r2SCAN+rVV10 predicts that C10H8ClNO [#2] has a ⟨q_Bader⟩(C) of 0.16 e, a ⟨q_Bader⟩(H) of 0.14 e, a ⟨q_Bader⟩(O) of -1.18 e, a ⟨q_Bader⟩(N) of -1.32 e and a ⟨q_Bader⟩(Cl) of -0.24 e.
r2SCAN+rVV10 predicts that Ba3OSe2 [#15] has a ⟨q_Bader⟩(Ba) of 1.45 e, a ⟨q_Bader⟩(O) of -1.45 e and a ⟨q_Bader⟩(Se) of -1.45 e.
DFT (r2SCAN) gives Zr3Co7Ni2 [#166] a ⟨q_Bader⟩(Zr) of 1.53 e, a ⟨q_Bader⟩(Co) of -0.51 e and a ⟨q_Bader⟩(Ni) of -0.52 e.
DFT (r2SCAN) predicts that CaPd3Al5 [#63] has a ⟨q_Bader⟩(Ca) of 1.48 e, a ⟨q_Bader⟩(Pd) of -2.97 e and a ⟨q_Bader⟩(Al) of 1.49 e.
DFT (r2SCAN) gives Li6UTi2N6 [P-31m] a ⟨q_Bader⟩(Li) of 0.85 e, a ⟨q_Bader⟩(U) of 2.26 e, a ⟨q_Bader⟩(Ti) of 1.93 e and a ⟨q_Bader⟩(N) of -1.87 e.
DFT (r2SCAN) gives Na2PSeS2 [#12] a ⟨q_Bader⟩(Na) of 0.86 e, a ⟨q_Bader⟩(P) of 1.06 e, a ⟨q_Bader⟩(Se) of -0.71 e and a ⟨q_Bader⟩(S) of -1.04 e.
DFT (r2SCAN) predicts that Cs3B3O4(OH)4·2H2O [#36] has a ⟨q_Bader⟩(Cs) of 0.89 e, a ⟨q_Bader⟩(H) of 0.61 e, a ⟨q_Bader⟩(B) of 2.42 e and a ⟨q_Bader⟩(O) of -1.48 e.
r2SCAN+rVV10 gives Au2InAlSe4 [#82] a ⟨q_Bader⟩(Au) of 0.04 e, a ⟨q_Bader⟩(In) of 1.14 e, a ⟨q_Bader⟩(Al) of 2.19 e and a ⟨q_Bader⟩(Se) of -0.85 e.
DFT (r2SCAN) gives Pd2Se [#15] a ⟨q_Bader⟩(Pd) of 0.07 e and a ⟨q_Bader⟩(Se) of -0.14 e.
DFT (r2SCAN) gives HfTi2Rh3 [P4/mmm] a ⟨q_Bader⟩(Hf) of 1.45 e, a ⟨q_Bader⟩(Ti) of 1.48 e and a ⟨q_Bader⟩(Rh) of -1.47 e.
DFT (r2SCAN) gives LaPdPtSb2 [#129] a ⟨q_Bader⟩(La) of 1.64 e, a ⟨q_Bader⟩(Pd) of -0.65 e, a ⟨q_Bader⟩(Pt) of -1.24 e and a ⟨q_Bader⟩(Sb) of 0.12 e.
DFT (r2SCAN) predicts that Sr2NpHfS6 [#14] has a ⟨q_Bader⟩(Sr) of 1.57 e, a ⟨q_Bader⟩(Np) of 2.04 e, a ⟨q_Bader⟩(Hf) of 2.28 e and a ⟨q_Bader⟩(S) of -1.24 e.
DFT (r2SCAN) gives V2Co3Ir3 [Pmmm] a ⟨q_Bader⟩(V) of 1.28 e, a ⟨q_Bader⟩(Co) of 0.03 e and a ⟨q_Bader⟩(Ir) of -0.89 e.
r2SCAN+U+rVV10 predicts that RbLiMn2Br6 [#15] has a ⟨q_Bader⟩(Rb) of 0.85 e, a ⟨q_Bader⟩(Li) of 0.90 e, a ⟨q_Bader⟩(Mn) of 1.33 e and a ⟨q_Bader⟩(Br) of -0.73 e.
DFT (r2SCAN) predicts that manganese thiogallate (MnGa2S4) [#111] has a ⟨q_Bader⟩(Mn) of 1.23 e, a ⟨q_Bader⟩(Ga) of 1.32 e and a ⟨q_Bader⟩(S) of -0.97 e.
DFT (r2SCAN) gives Ca2LaInO [#123] a ⟨q_Bader⟩(Ca) of 1.31 e, a ⟨q_Bader⟩(La) of 1.30 e, a ⟨q_Bader⟩(In) of -2.40 e and a ⟨q_Bader⟩(O) of -1.53 e.
r2SCAN+rVV10 predicts that Sr4Bi2N [I4/mmm] has a ⟨q_Bader⟩(Sr) of 1.37 e, a ⟨q_Bader⟩(Bi) of -1.83 e and a ⟨q_Bader⟩(N) of -1.84 e.
DFT (r2SCAN) predicts that PrCu4Al8 [#139] has a ⟨q_Bader⟩(Pr) of 1.19 e, a ⟨q_Bader⟩(Cu) of -1.36 e and a ⟨q_Bader⟩(Al) of 0.53 e.
DFT (r2SCAN) gives OsBe4Si [#216] a ⟨q_Bader⟩(Os) of -4.87 e, a ⟨q_Bader⟩(Be) of 1.54 e and a ⟨q_Bader⟩(Si) of 0.18 e.
DFT (r2SCAN) predicts that lithium beryllium phosphate (LiBePO4) [#146] has a ⟨q_Bader⟩(Li) of 0.90 e, a ⟨q_Bader⟩(Be) of 1.78 e, a ⟨q_Bader⟩(P) of 3.91 e and a ⟨q_Bader⟩(O) of -1.65 e.
r2SCAN+U gives K2CaCoF6 [#10] a ⟨q_Bader⟩(K) of 0.90 e, a ⟨q_Bader⟩(Ca) of 1.65 e, a ⟨q_Bader⟩(Co) of 1.54 e and a ⟨q_Bader⟩(F) of -0.83 e.
r2SCAN+rVV10 gives Rb2CuScBr6 [#225] a ⟨q_Bader⟩(Rb) of 0.87 e, a ⟨q_Bader⟩(Cu) of 0.65 e, a ⟨q_Bader⟩(Sc) of 1.89 e and a ⟨q_Bader⟩(Br) of -0.71 e.
DFT (r2SCAN) gives NbPd6Al [#123] a ⟨q_Bader⟩(Nb) of 1.54 e, a ⟨q_Bader⟩(Pd) of -0.52 e and a ⟨q_Bader⟩(Al) of 1.61 e.
DFT (r2SCAN) gives Co13Rh3 [#187] a ⟨q_Bader⟩(Co) of 0.13 e and a ⟨q_Bader⟩(Rh) of -0.56 e.
DFT (r2SCAN) gives La3Al2Si4 [#12] a ⟨q_Bader⟩(La) of 1.35 e, a ⟨q_Bader⟩(Al) of 1.08 e and a ⟨q_Bader⟩(Si) of -1.55 e.
r2SCAN+rVV10 predicts that β-magnesium chloride has a ⟨q_Bader⟩(Mg) of 1.74 e and a ⟨q_Bader⟩(Cl) of -0.87 e.
DFT (r2SCAN) predicts that LaCu [#63] has a ⟨q_Bader⟩(La) of 1.11 e and a ⟨q_Bader⟩(Cu) of -1.11 e.
DFT (r2SCAN) predicts that Ag2CdF4 [#65] has a ⟨q_Bader⟩(Ag) of 0.77 e, a ⟨q_Bader⟩(Cd) of 1.47 e and a ⟨q_Bader⟩(F) of -0.75 e.
r2SCAN+rVV10 predicts that Ga2SeS [#164] has a ⟨q_Bader⟩(Ga) of 0.81 e, a ⟨q_Bader⟩(Se) of -0.73 e and a ⟨q_Bader⟩(S) of -0.89 e.
DFT (r2SCAN) predicts that Ca2PtIn6 [P-3m1] has a ⟨q_Bader⟩(Ca) of 1.37 e, a ⟨q_Bader⟩(Pt) of -1.35 e and a ⟨q_Bader⟩(In) of -0.23 e.
DFT (r2SCAN) gives CuCoGeS4 [#74] a ⟨q_Bader⟩(Cu) of 0.58 e, a ⟨q_Bader⟩(Co) of 0.83 e, a ⟨q_Bader⟩(Ge) of 1.41 e and a ⟨q_Bader⟩(S) of -0.71 e.
DFT (r2SCAN) predicts that Mg5Ge3 [#140] has a ⟨q_Bader⟩(Mg) of 1.51 e and a ⟨q_Bader⟩(Ge) of -2.51 e.